Crystal	Symmetry	Method	Remark	Result
RuAsP	Pmn21	DFT-r2SCAN	signs depend on the cell's orientation	ionic part of the EO coefficient r33 0.60 pm/V; ionic part of the EO coefficient r13 1.41 pm/V; ionic part of the EO coefficient r23 0.74 pm/V; ionic part of the EO coefficient r51 0.34 pm/V; ionic part of the EO coefficient r42 0.03 pm/V
HgGeS	P3m1	r2SCAN and r2SCAN+rVV10	signs depend on the cell's orientation	ionic part of the EO coefficient r22 1.37 pm/V; ionic part of the EO coefficient r33 1.69 pm/V; ionic part of the EO coefficient r51 1.85 pm/V; ionic part of the EO coefficient r13 0.60 pm/V